First-principles data

Task: estimate the PET-OMat-S (machine-learned potential) result for SrRh4P3 (P4/mmm).
Answer: volume of the unit cell (8 atoms) 135.2 Å³

Q: What does DFT-LDA give for SnSe<sub>2</sub> (R-3m, #166)?
A: The volume of the unit cell (hexagonal axes, 9 atoms) is 224.7 Å³.

Task: estimate the r2SCAN meta-GGA result for YAgAl3 (I4mm).
Answer: volume of the unit cell 195.9 Å³, number of formula units Z 2 and volume per atom 19.59 Å³

Task: estimate the r2SCAN meta-GGA result for LuCuSi (P63/mmc).
Answer: volume of the unit cell (Z = 2) 104.6 Å³